DFT results

Q: What does r2SCAN+rVV10 give for Cs3Bi2Br9 [P-3m1]?
A: The magnetic moment per formula unit is 0.00 μB.